| Formula | Symmetry | Method | Result |
|---|---|---|---|
| cubic CsNpSe₃ | Pm3̄m | r2SCAN+rVV10 | magnetic moment 2.0 μB/formula unit |
| tetragonal Na₅Co₂S₄Br | I4mm | DFT-HSE06 | total magnetic moment 0.00 μB/formula unit |
| orthorhombic PtNi₃ | Cmmm | LAK | net magnetic moment per f.u. 2.79 Bohr magnetons |
| L12 Ni₃Fe | Pm3̄m | DFT-PBEsol | magnetic moment per formula unit 4.86 μB |